Simulation summary

rhombohedral GeTe / PBE / lowest ω$_{opt}$(Γ) (< 0 if imaginary): 89.08 cm-1